| Crystal | Symmetry | Method | Remark | Net magnetic moment [μB/formula unit] |
|---|---|---|---|---|
| Ca2PbHfSi2O10 | P-1, triclinic | DFT (r2SCAN) | - | 0.00 |
| RbSb(CO3)F2 | P1, triclinic | DFT (r2SCAN) | - | 0.00 |
| oxalonitrile | Pbca, orthorhombic | r²SCAN+rVV10 | - | 0.00 |
| MoGeSb | Pmmn | DFT (r2SCAN) | - | 0.00 |
| SrZn2P2 | P-3m1, trigonal | hybrid DFT (HSE06) | - | 0.00 |
| NpAlGa | P3m1, trigonal | HISS | another spin order may be lower | 4.20 |
| LiSrF3 | Pm-3m | r²SCAN+rVV10 | - | 0.00 |
| TiTa2WP4 | Pmm2, orthorhombic | DFT (r2SCAN) | - | 0.00 |
| Zn2V2CrO8 | Cmce, orthorhombic | DFT (r2SCAN) | another spin order may be lower | 4.00 |
| HgSi2O4 | Imma, orthorhombic | DFT (PBE) | - | 0.00 |
| Li2CuO2 | Immm | r²SCAN+U | - | 0.00 |
| SrAg4Sb2 | R-3m, rhombohedral | r²SCAN+rVV10 | - | 0.00 |